First-principles data

With DFT (PBEsol), we obtain for Zn₃STe₂ (#24) an E_f of -0.3 eV/atom.
Calculations on La₄Y₄Sc (#139) with PET-MAD-S 1.6 (machine-learned potential) yield an E_f of 0.0 eV/atom.
Calculations on SnSiO4 (Cmmm) with DFT (r2SCAN) yield an E_f of -2.3 eV/atom.
With TM, we obtain for Ca₃SeO₆ (#148) an E_f of -2.3 eV/atom.
With DFT (PBEsol), we obtain for HfNiGe (P-6m2) an E_f of -0.7 eV/atom.
Calculations on Ba₃Pt₂Bi₇ (#10) with r²SCAN+rVV10 yield an E_f of -0.7 eV/atom.
Calculations on TiIr₂Au (#123) with PET-OMAD-S (machine-learned potential) yield an E_f of -0.5 eV/atom.
Calculations on CaMg₃Zn₈ (#160) with DFT (r2SCAN) yield an E_f of -0.2 eV/atom.